DFT results

r²SCAN+D3(BJ) gives CdMg3SeTe3 (space group R3m) (at 2 GPa) a frequency of the lowest Γ-point optical mode (negative values denote imaginary frequencies) of 25.73 cm^-1, a direction-averaged optical dielectric constant of 5.336 and a long-wavelength index of refraction (isotropic average) of 2.310.